Ba$_2$Sb$_2$O$_7$ (Cmcm, orthorhombic) by r2SCAN → volume of the conventional unit cell 663.1 Å³, number of atoms in the cell 44
Mn2IrIn (F-43m) by optB88-vdW (remark: not the ground state) → volume of the conventional unit cell (Z = 4) 255.3 Å³, volume per atom 15.95 Å³
skutterudite rhodium triarsenide by revPBE → volume of the conventional unit cell 637.1 Å³, number of formula units Z 8
ZrTaGe2 (Pmm2) by PBE → volume of the conventional unit cell (Z = 1) 73.57 Å³, volume per atom 18.39 Å³